Computed values

| Compound | Symmetry | Theory | Remark | K/G | Speed of longitudinal sound waves [km/s] | Shear wave velocity [km/s] | Average sound velocity [km/s] | Debye temp. [K] | Minimum lattice thermal conductivity [W/mK] |
|---|---|---|---|---|---|---|---|---|---|
| CuScZrS4 | Imma | DFT (r2SCAN) | - | 2.24 | 5.93 | 3.14 | 3.51 | 383 | 0.91 |
| Tb2Al3Si2 | C2/m | DFT (r2SCAN) | metallic, and in good metals electrons carry most of the heat | 1.30 | 5.77 | 3.56 | 3.92 | 437 | 1.0 |
| CdIn2Se4 (cadmium indium selenide) | I-42m | r2SCAN+rVV10 | - | 2.17 | 3.22 | 1.72 | 1.92 | 188 | 0.40 |
| Sc4Zn2GaAl | R-3m | DFT (r2SCAN) | metallic, and in good metals electrons carry most of the heat | 1.60 | 5.81 | 3.39 | 3.76 | 422 | 1.0 |
| PrRh2Si2 | I4/mmm | DFT (r2SCAN) | metallic, and in good metals electrons carry most of the heat | 1.63 | 5.81 | 3.38 | 3.75 | 433 | 1.1 |
| Y4MgAgZn2 | R-3m | DFT (r2SCAN) | metallic, and in good metals electrons carry most of the heat | 1.93 | 4.36 | 2.41 | 2.69 | 278 | 0.61 |
| Rb3Cu3As2 | R-3m | r2SCAN+rVV10 | - | 2.42 | 2.99 | 1.54 | 1.73 | 173 | 0.38 |
| Mg2PdAl3 | R-3m | DFT (r2SCAN) | metallic, and in good metals electrons carry most of the heat | 1.81 | 6.40 | 3.61 | 4.02 | 464 | 1.1 |
| SrLaO2(O2) | Cm | DFT (r2SCAN) | - | 2.51 | 4.61 | 2.35 | 2.64 | 308 | 0.80 |
| LaRu2Ga2C | P4/mmm | DFT (r2SCAN) | metallic, and in good metals electrons carry most of the heat | 1.63 | 5.83 | 3.39 | 3.76 | 443 | 1.1 |
| Mn2PdPt | I4/mmm | DFT (r2SCAN) | metallic, and in good metals electrons carry most of the heat | 1.95 | 4.85 | 2.68 | 2.98 | 362 | 0.95 |
| Pd13Cu2 | P-1 | DFT (r2SCAN) | metallic, and in good metals electrons carry most of the heat | 3.35 | 4.69 | 2.17 | 2.44 | 298 | 0.84 |